Within GGA-PBEsol, a (0001) slab of rhombohedral V3N2 (space group R-3c, #167) (9.4 Å film) is found to have a work function of 5.19 eV.